Compound  Space group  Theory  Result
C15 YAl₂  -  PW91  cell volume V (Z = 8) 488.0 Å³
CuN₃  I4₁/amd, no. 141  rev-vdW-DF2  cell volume V (32 atoms) 397.7 Å³
In₇GaV₈O₂₈  C2, no. 5  r2SCAN+U  cell volume V 1156 Å³; number of formula units Z 2
WCdAl₂  I4/mmm, no. 139  vdW-DF3-opt2  cell volume V 130.4 Å³; number of atoms in the cell 8; volume per atom 16.30 Å³